| formula | symmetry | case | theory | remark | result |
|---|---|---|---|---|---|
| Ba2MgB2S6 | C2/m | electrons | r²SCAN+SOC | - | 300 K Seebeck coefficient when doped to 1e+18 carriers per cubic centimeter -531 uV/K; 300 K Seebeck coefficient when doped to 1e+19 carriers per cubic centimeter -334 uV/K; 300 K Seebeck coefficient when doped to 1e+20 carriers per cubic centimeter -152 uV/K; 300 K Seebeck coefficient when doped to 1e+21 carriers per cubic centimeter -32 uV/K |
| copper indium sulfide (CuInS2) | Pna2_1, no. 33 | conduction electrons | r²SCAN+SOC | The undoped crystal's own electrons and holes change the coefficient by 10 μV/K or more up to 10¹⁸ per cm³ at 600 K and up to 10¹⁹ at 900 K, and the second set's often at heavier doping and lower temperature too. Those values hang on the gap, and on giving electrons and holes the same relaxation time. r2SCAN usually makes a gap too narrow. HSE06 gives these bands a gap of 1.21 eV | 300 K Seebeck coefficient when doped to 1e+18 carriers per cubic centimeter -200 uV/K; 300 K Seebeck coefficient when doped to 1e+19 carriers per cubic centimeter -70 uV/K; 300 K Seebeck coefficient when doped to 1e+20 carriers per cubic centimeter -24 uV/K |
| ScSbSe3 | R3m, no. 160 | hole carriers | r²SCAN+SOC | The undoped crystal's own electrons and holes change the coefficient by 10 μV/K or more up to 10¹⁸ per cm³ at 900 K, and the second set's often at heavier doping and lower temperature too. Those values hang on the gap, and on giving electrons and holes the same relaxation time. r2SCAN usually makes a gap too narrow. HSE06 gives these bands a gap of 0.98 eV | 300 K Seebeck coefficient when doped to 1e+18 carriers per cubic centimeter 444 uV/K; 300 K Seebeck coefficient when doped to 1e+19 carriers per cubic centimeter 251 uV/K; 300 K Seebeck coefficient when doped to 1e+20 carriers per cubic centimeter 100 uV/K; 300 K Seebeck coefficient when doped to 1e+21 carriers per cubic centimeter 22 uV/K |
| ZnInGeAs3 | Cm | electrons | HSE06+SOC | - | 300 K Seebeck coefficient when doped to 1e+18 carriers per cubic centimeter -127 uV/K; 300 K Seebeck coefficient when doped to 1e+19 carriers per cubic centimeter -101 uV/K; 300 K Seebeck coefficient when doped to 1e+20 carriers per cubic centimeter -55 uV/K |
| YCuMgTe3 | P2_1/m, no. 11 | conduction electrons | r²SCAN+SOC | The undoped crystal's own electrons and holes change the coefficient by 10 μV/K or more up to 10¹⁸ per cm³ at 600 K and up to 10¹⁹ at 900 K, and the second set's often at heavier doping and lower temperature too. Those values hang on the gap, and on giving electrons and holes the same relaxation time. r2SCAN usually makes a gap too narrow. HSE06 gives these bands a gap of 0.88 eV | 300 K Seebeck coefficient when doped to 1e+18 carriers per cubic centimeter -399 uV/K; 300 K Seebeck coefficient when doped to 1e+19 carriers per cubic centimeter -208 uV/K; 300 K Seebeck coefficient when doped to 1e+20 carriers per cubic centimeter -65 uV/K; 300 K Seebeck coefficient when doped to 1e+21 carriers per cubic centimeter -30 uV/K |
| alpha-cristobalite SiO2 | P41212 | electrons | r²SCAN+SOC | - | 300 K Seebeck coefficient when doped to 1e+18 carriers per cubic centimeter -413 uV/K; 300 K Seebeck coefficient when doped to 1e+19 carriers per cubic centimeter -222 uV/K; 300 K Seebeck coefficient when doped to 1e+20 carriers per cubic centimeter -73 uV/K |
| Ba2Zn3As2O2 | I4/mmm, no. 139 | hole carriers | r²SCAN+SOC | The undoped crystal's own electrons and holes change the coefficient by 10 μV/K or more up to 10¹⁸ per cm³ at 600 K and up to 10¹⁹ at 900 K, and the second set's often at heavier doping and lower temperature too. Those values, of which some even have their sign reversed, hang on the gap, and on giving electrons and holes the same relaxation time. r2SCAN usually makes a gap too narrow. HSE06 gives these bands a gap of 0.96 eV | 300 K Seebeck coefficient when doped to 1e+18 carriers per cubic centimeter 425 uV/K; 300 K Seebeck coefficient when doped to 1e+19 carriers per cubic centimeter 241 uV/K; 300 K Seebeck coefficient when doped to 1e+20 carriers per cubic centimeter 113 uV/K; 300 K Seebeck coefficient when doped to 1e+21 carriers per cubic centimeter 42 uV/K |
| IrSb3 | Im-3 | holes | HSE06+SOC | - | 300 K Seebeck coefficient when doped to 1e+18 carriers per cubic centimeter 197 uV/K; 300 K Seebeck coefficient when doped to 1e+19 carriers per cubic centimeter 67 uV/K; 300 K Seebeck coefficient when doped to 1e+20 carriers per cubic centimeter 23 uV/K |
| LaOSe | Cmce, no. 64 | hole carriers | HSE06+SOC | - | 300 K Seebeck coefficient when doped to 1e+18 carriers per cubic centimeter 510 uV/K; 300 K Seebeck coefficient when doped to 1e+19 carriers per cubic centimeter 313 uV/K; 300 K Seebeck coefficient when doped to 1e+20 carriers per cubic centimeter 124 uV/K; 300 K Seebeck coefficient when doped to 1e+21 carriers per cubic centimeter 15 uV/K |
| Ba3PtAl10O20 | C2/m, no. 12 | conduction electrons | r²SCAN+SOC | The electrons are so heavy that they may hop rather than move in bands, which the calculation assumes | 300 K Seebeck coefficient when doped to 1e+18 carriers per cubic centimeter -736 uV/K; 300 K Seebeck coefficient when doped to 1e+19 carriers per cubic centimeter -537 uV/K; 300 K Seebeck coefficient when doped to 1e+20 carriers per cubic centimeter -337 uV/K; 300 K Seebeck coefficient when doped to 1e+21 carriers per cubic centimeter -121 uV/K |
| hexagonal BaTiS3 | P63/mmc | electrons | r²SCAN+SOC | The undoped crystal's own electrons and holes change the coefficient by 10 μV/K or more up to 10²⁰ per cm³ at 300 K, up to 10²⁰ at 600 K and up to 10²⁰ at 900 K, and the second set's often at heavier doping and lower temperature too. Those values hang on the overlap, and on giving electrons and holes the same relaxation time. r2SCAN can close a real gap. HSE06 gives these bands a gap of 0.17 eV | 300 K Seebeck coefficient when doped to 1e+18 carriers per cubic centimeter -4 uV/K; 300 K Seebeck coefficient when doped to 1e+19 carriers per cubic centimeter -16 uV/K; 300 K Seebeck coefficient when doped to 1e+20 carriers per cubic centimeter -77 uV/K; 300 K Seebeck coefficient when doped to 1e+21 carriers per cubic centimeter -35 uV/K |
| vlodavetsite (Ca2Al(SO4)2ClF2·4H2O) | - | hole carriers | r²SCAN+SOC | The holes are so heavy that they may hop rather than move in bands, which the calculation assumes | 300 K Seebeck coefficient when doped to 1e+18 carriers per cubic centimeter 761 uV/K; 300 K Seebeck coefficient when doped to 1e+19 carriers per cubic centimeter 562 uV/K; 300 K Seebeck coefficient when doped to 1e+20 carriers per cubic centimeter 364 uV/K; 300 K Seebeck coefficient when doped to 1e+21 carriers per cubic centimeter 167 uV/K |